Simulation summary

When a dilute Ru solute in 3R-CaSi2 [R-3m] is calculated with r2SCAN meta-GGA (remark: it replaces Si; with a chemical potential of -0.07 eV for the replaced atom), the enthalpy of dissolution of the solute from its elemental form is 1.25 eV.

We ran r2SCAN meta-GGA on a dilute Pd solute in Sc3Mg2In [P-3m1] (remark: it replaces In; with a chemical potential of -1.24 eV for the replaced atom) and found that its enthalpy of dissolution of the solute from its elemental form is -1.52 eV.

When the dilute limit of Te doping in Hf<sub>5</sub>C<sub>4</sub>N [#71] is calculated with r2SCAN meta-GGA (remark: it replaces N; with a chemical potential of -3.81 eV for the replaced atom), the enthalpy of dissolution of the solute from its elemental form is 4.21 eV.

We ran r²SCAN+rVV10 on the dilute limit of Hf doping in rhombohedral elemental antimony (remark: it replaces Sb) and found that its enthalpy of dissolution of the solute from its elemental form is 0.66 eV, its dissolution energy at saturation is 2.15 eV and its volume difference relative to the pure host is -10.3 Å³ per solute atom.

We ran r2SCAN meta-GGA on the dilute limit of Ta doping in Ti<sub>2</sub>Ge<sub>3</sub>Si [#51] (remark: it replaces Ti; with a chemical potential of -1.33 eV for the replaced atom) and found that its enthalpy of dissolution of the solute from its elemental form is -0.32 eV.

When the dilute limit of Al doping in Ir<sub>3</sub>Se<sub>8</sub> [#148] is calculated with r2SCAN meta-GGA (remark: it replaces Ir; with a chemical potential of -1.3 eV for the replaced atom), the enthalpy of dissolution of the solute from its elemental form is -1.93 eV.

We ran r²SCAN+rVV10 on a dilute As solute in CaMnBi2 [P4/nmm] (remark: it replaces Bi; with a chemical potential of -0.12 eV for the replaced atom) and found that its enthalpy of dissolution of the solute from its elemental form is -0.94 eV.

We ran r2SCAN meta-GGA on the dilute limit of Si doping in B2 GaCo (remark: it replaces Ga; with a chemical potential of -0.38 eV for the replaced atom) and found that its enthalpy of dissolution of the solute from its elemental form is -0.91 eV.

We ran r2SCAN meta-GGA on a dilute Ir solute in MnAl6 [Cmcm] (remark: it replaces Mn; with a chemical potential of -0.93 eV for the replaced atom) and found that its enthalpy of dissolution of the solute from its elemental form is -2.98 eV.

When the dilute limit of Ni doping in MoYC<sub>2</sub> [#62] is calculated with r2SCAN meta-GGA (remark: it replaces C; with a chemical potential of 0.0 eV for the replaced atom), the enthalpy of dissolution of the solute from its elemental form is 1.12 eV.

When the dilute limit of Ru doping in Al<sub>6</sub>Fe [#63] is calculated with r2SCAN meta-GGA (remark: it replaces Fe; with a chemical potential of -0.94 eV for the replaced atom), the enthalpy of dissolution of the solute from its elemental form is -2.41 eV.

When the dilute limit of Al doping in Ni<sub>4</sub>YAs<sub>2</sub> [#136] is calculated with r2SCAN meta-GGA (remark: it replaces Ni; with a chemical potential of 0.0 eV for the replaced atom), the enthalpy of dissolution of the solute from its elemental form is -0.32 eV.